## MgCdZn2S4 (I-42m, no. 121)
r2SCAN0 results
volume of the conventional unit cell (16 atoms): 345.1 Å³
volume per atom: 21.57 Å³

## KScSiSe2S2 (P21, no. 4)
HSE06 results
cell volume (Z = 2): 352.8 Å³

## Ca4Ru (Pm-3m, no. 221)
r2SCAN results
conventional cell volume: 173.1 Å³
number of formula units Z: 1
volume per atom: 34.61 Å³

## Y4CoNi3 (Pmm2, no. 25)
r2SCAN results
cell volume (8 atoms): 163.3 Å³